Simulation summary

| Formula | Symmetry | Functional | Result |
|---|---|---|---|
| Ce2Ru2Sn | Cmmm | r²SCAN | average Bader volume of Ce 19.7 Å^3; average Bader volume of Ru 20.4 Å^3; average Bader volume of Sn 29.9 Å^3 |
| Ba3Rh2Au2 | C2/m | r²SCAN | average Bader volume of Ba 28.5 Å^3; average Bader volume of Rh 25.7 Å^3; average Bader volume of Au 36.6 Å^3 |